Computed values

r2SCAN+rVV10 run on Bi4Cu4Se9 [Pnma, no. 62] finished: magnetic moment per formula unit = 0.00 μB
r2SCAN+rVV10 run on GaSiSb [Pm] finished: total spin moment = 0.00 μB per formula unit
r2SCAN meta-GGA run on MgHf3Mo [P4/mmm] finished: total magnetic moment per formula unit = 0.00 μB
r2SCAN+rVV10 run on YPt3S4 [Pm-3n, no. 223] finished: total magnetic moment = 0.00 μB per formula unit
r2SCAN+rVV10 run on RbBr2Cl [Pnma, no. 62] finished: total moment μ_tot = 0.00 μB per formula unit
HISS run on FeNi3 [Fmmm, no. 69] (remark: another spin order may be lower) finished: net moment per formula unit = 5.70 μB
WC run on KU2Te6 [Immm, no. 71] (remark: another spin order may be lower) finished: total spin moment per formula unit = 3.77 μB
r2SCAN meta-GGA run on Ba2Zn2SiN4 [C2/c] finished: total magnetic moment = 0.00 μB/formula unit
r2SCAN+rVV10 run on La32RuTe23 [I-4, no. 82] finished: total spin moment = 0.00 μB/formula unit
r2SCAN meta-GGA run on Mg2RuAl [F-43m, no. 216] finished: total magnetic moment = 0.00 μB/formula unit
r2SCAN meta-GGA run on NdBi2O4I [P4/mmm, no. 123] (remark: 4f moments left out) finished: total magnetic moment per formula unit = 0.00 μB
r2SCAN meta-GGA run on CrTe2 [Pa-3, no. 205] (remark: other calculations of this phase find no net moment) finished: magnetic moment = 2.96 μB/formula unit
r2SCAN meta-GGA run on Rb2Mg3ScF12 [R-3m, no. 166] finished: total magnetic moment per formula unit = 1.00 μB
HSE06 hybrid DFT run on Bi2CoNiO6 [P4mm, no. 99] (remark: another spin order may be lower) finished: net moment = 1.30 μB/formula unit
HSE06 hybrid DFT run on Eu3Sn2Se2Te3 [C2/m, no. 12] (remark: another spin order may be lower) finished: magnetic moment per formula unit = 21.0 μB
BLYP run on Cs2OsCl2Br4 [I4/mmm, no. 139] (remark: another spin order may be lower) finished: total spin moment per formula unit = 2.00 μB
GGA-PBEsol run on WCoFe6 [Fmmm, no. 69] (remark: doubtful; another spin order may be lower) finished: net moment = 1.42 μB/formula unit
HSE06 hybrid DFT run on Pb5Ta4O15 [P-3m1] finished: total spin moment per formula unit = 0.00 μB
r2SCAN meta-GGA run on Sr2Cu(BO3)2 [P2_1/c, no. 14] finished: net moment per formula unit = 1.00 μB
r2SCAN+rVV10 run on LaCrCl5F [I4mm, no. 107] (remark: another spin order may be lower) finished: net magnetic moment = 3.00 μB per formula unit
r2SCANh run on LaAgTi2O6 [R32, no. 155] finished: magnetic moment per formula unit = 0.00 μB
GGA-PBEsol run on HfZr3 [P6_3/mmc, no. 194] finished: total moment μ_tot = 0.00 μB per formula unit
HLE17 run on MnAu2Ag6 [C2/m, no. 12] (remark: another spin order may be lower) finished: magnetic moment = 4.52 μB/formula unit
GGA-PBEsol run on V2CuAu3 [Pm, no. 6] (remark: another spin order may be lower) finished: total moment μ_tot = 3.17 μB per formula unit
r2SCAN+U run on K4V7O16 [Cm] (remark: the magnetic order is undecided) finished: net magnetic moment = 3.00 μB/formula unit
GGA-PBEsol run on Cr8Ru [I4/mmm, no. 139] (remark: the magnetic order is undecided) finished: magnetic moment = 0.00 μB per formula unit
r2SCAN meta-GGA run on Pd3Ag6Au2 [P-1, no. 2] finished: total magnetic moment = 0.00 μB/formula unit
r2SCAN meta-GGA run on SrCuZnF7 [C2/c] finished: net magnetic moment = 2.0 μB/formula unit
r2SCAN-L run on Ba2FePbO6 [Fm-3m, no. 225] (remark: not the ground state) finished: total spin moment per formula unit = 3.34 μB
r2SCAN+rVV10 run on Zr3Nb2Ge3 [P6_3/mcm, no. 193] finished: magnetic moment per formula unit = 0.00 μB
r2SCAN meta-GGA run on BaSr2Cu2Sc2O5Te2 [I4/mmm, no. 139] finished: magnetic moment = 0.00 μB per formula unit
GGA-PBEsol run on CeNH [F-43m, no. 216] finished: magnetic moment = 0.00 μB per formula unit